Simulation summary

With HSE06+D3, we obtain for Ag2 Se1 Si1 Te2 (Cmc2$_1$) a unit cell volume (24 atoms) of 646.1 Å³.

Calculations on Na$_6$H(CN$_2$)$_2$F (P-3m1) with HSE yield a unit cell volume (14 atoms) of 192.6 Å³.

Calculations on Cd2 Cs2 Li2 S1 Se3 (C2) with PET-MAD-S 1.6 (machine-learned potential) yield a unit cell volume of 561.8 Å³ and a number of formula units Z of 2.

Calculations on B5 N8 Sc3 (Pmm2) with rev-vdW-DF2 yield a unit cell volume of 158.7 Å³ and a number of atoms in the cell of 16.

Calculations on 1T-titanium(IV) telluride (P-3m1) with optB88-vdW yield a unit cell volume of 84.62 Å³ and a number of formula units Z of 1.

With GGA-PBEsol, we obtain for Hg7 Se5 Te2 (R3m) a unit cell volume (hexagonal axes, Z = 3) of 1285 Å³.

Calculations on LiPd2PtB (P-62m) with r²SCAN yield a unit cell volume of 204.5 Å³ and a number of atoms in the cell of 15.

With r²SCAN, we obtain for Ge1 Os1 Si1 (Cmce) a unit cell volume of 719.5 Å³, a number of formula units Z of 16 and a volume per atom of 14.99 Å³.

With GGA-PBEsol, we obtain for Lu2Pt2O7 (Fd-3m) a unit cell volume of 1019 Å³ and a number of formula units Z of 8.

Calculations on alpha-Li2IrO3 (C2/m) with HSEsol yield a unit cell volume (Z = 4) of 211.2 Å³.

Calculations on alpha-diarsenic triselenide with r2SCAN+rVV10 yield a unit cell volume (20 atoms) of 523.0 Å³.

Calculations on KB$_3$O$_5$ (potassium triborate) (P2$_1$/c) with optB86b-vdW yield a unit cell volume of 1294 Å³ and a number of formula units Z of 12.

Calculations on LuScSi2O7 (C2) with GGA-PBE yield a unit cell volume (Z = 2) of 268.9 Å³.

With r²SCAN, we obtain for Ir2 Na1 Si2 (P4/nmm) a unit cell volume of 161.9 Å³ and a number of formula units Z of 2.

With PET-OMat-S (machine-learned potential), we obtain for S1 Se4 Zn5 (R3m) a unit cell volume (hexagonal axes, 30 atoms) of 687.5 Å³.

With HSE12, we obtain for Mg1 Pt5 (P4/mmm) a unit cell volume of 90.81 Å³, a number of formula units Z of 1 and a volume per atom of 15.13 Å³.